CrAsO4 (Imma) / r2SCAN+U / cell volume: 920.9 Å³ / number of formula units Z: 12 / volume per atom: 12.79 Å³
CaZn3O4 (Cm) / B3LYP / cell volume (16 atoms): 216.5 Å³
Tl2Hg3Se4 (C2/c) / r2SCAN+rVV10 / cell volume (36 atoms): 997.9 Å³ / volume per atom: 27.72 Å³
GeSc2Se2Te2 (R3m) / PBEsol / cell volume (hexagonal axes): 566.5 Å³ / number of atoms in the cell: 21
Cu2ZnSnSe4 (I-42m) / PBEsol / cell volume: 362.2 Å³ / number of atoms in the cell: 16
GaAl2As3 (Cm) / PBE / cell volume (12 atoms): 284.7 Å³
La4BiAs2Te (P2/m) / r2SCAN+rVV10 / cell volume: 256.6 Å³ / number of atoms in the cell: 8
γ′-GaSe (R-3m) / r2SCAN+rVV10 / cell volume (hexagonal axes, 12 atoms): 295.2 Å³ / volume per atom: 24.60 Å³
TiIrF5 (P-1) / r2SCAN+U / cell volume (42 atoms): 543.5 Å³
Ga2PAs (F-43m) / MACE-MPA-0 (machine-learned potential) / cell volume: 1421 Å³ / number of formula units Z: 16 / volume per atom: 22.21 Å³
zincblende ZnSe (F-43m) / PBE / cell volume (8 atoms): 188.4 Å³ / volume per atom: 23.55 Å³
AlNS2Cl6 (P2_1/m) / r2SCAN+rVV10 / cell volume (40 atoms): 997.6 Å³
inverse perovskite Ti3InN / SOGGA / cell volume: 71.08 Å³ / number of formula units Z: 1
LuScNb2O8 (P2) / SevenNet-0 (machine-learned potential) / cell volume: 149.0 Å³ / number of atoms in the cell: 12
Hf2TiNbN4 (I-4m2) / PBEsol / cell volume: 171.5 Å³ / number of formula units Z: 2
D019 Ti3In (P6_3/mmc) / LDA / cell volume (8 atoms): 135.4 Å³
CaAgSI (R-3m) / r2SCAN+D3(BJ) / cell volume (hexagonal axes, 24 atoms): 650.1 Å³
Rh (R-3m) / GFN1-xTB (tight binding) / cell volume (hexagonal axes): 129.1 Å³ / number of atoms in the cell: 9
MgHg2Te3 (Cc) / PBEsol / cell volume (Z = 4): 818.2 Å³
Rb2ZrClI3Br2 (Cm) / r2SCAN / cell volume: 704.9 Å³ / number of formula units Z: 2
Rb2Pb2Se3 (I2_13) / r2SCAN+rVV10 / cell volume: 1075 Å³ / number of atoms in the cell: 28
ordered Mg0.4Cd0.6O (I4/mmm) / PBEsol / cell volume (20 atoms): 237.1 Å³
Mg2YPd3 (P4/mmm) / r2SCAN+SOC / cell volume: 106.3 Å³ / number of atoms in the cell: 6 / volume per atom: 17.71 Å³
ZnIn2GeN4 (I-42m) / r2SCAN / cell volume (Z = 2): 214.1 Å³
Mg2PbSnS4 (Cmmm) / PET-OMAD-S (machine-learned potential) / cell volume (Z = 2): 344.5 Å³
Cu7Ag (Fm-3m) / r2SCAN+rVV10 / cell volume (32 atoms): 386.2 Å³
PdIn2Se4 (P21/c) / r2SCAN+rVV10 / cell volume (Z = 2): 346.6 Å³
Ag2MgGeS4 (I-42m) / B1WC / cell volume: 297.9 Å³ / number of atoms in the cell: 16
C15 ZrCo2 / LDA / cell volume (24 atoms): 306.3 Å³
Zr3PbO (Cmcm) / r2SCAN / cell volume (Z = 4): 373.2 Å³
alpha-BeSO4 / r2SCAN / cell volume: 139.6 Å³ / number of atoms in the cell: 12
Lu4NO3 (Pm-3m) / r2SCAN / cell volume (8 atoms): 102.6 Å³